| compound | space group | theory | result |
|---|---|---|---|
| Lu15O48SbUW7 | P1, no. 1 | r2SCANh | conventional cell volume 873.4 Å³; number of atoms in the cell 72; volume per atom 12.13 Å³ |
| AgAl2NaSe4 | I-4, no. 82 | LDA | conventional cell volume (16 atoms) 390.2 Å³ |
| CdO2Zn | P4/mmm, no. 123 | SevenNet-0 (machine-learned potential) | conventional cell volume 48.43 Å³; number of atoms in the cell 4; volume per atom 12.11 Å³ |
| F4LiO2Tc | P-421m, no. 113 | r2SCAN+rVV10 | conventional cell volume 186.2 Å³; number of formula units Z 2 |
| ZrTi2CuIn2 | I4/mmm | HSE06 | conventional cell volume (24 atoms) 441.7 Å³ |
| hexagonal CW | P-6m2, no. 187 | r2SCAN | conventional cell volume (Z = 1) 20.77 Å³ |
| B2 TaRu | Pm-3m | PBE+rVV10L | conventional cell volume (2 atoms) 31.70 Å³; volume per atom 15.85 Å³ |
| Ge3S4Te2 | P-3m1, no. 164 | LDA | conventional cell volume 186.8 Å³; number of formula units Z 1 |